When monoclinic radium telluride RaTe$_{2}$ [C2/c] is calculated with DFT (r2SCAN), the mean first-shell distance at the Te site is 2.829 Å.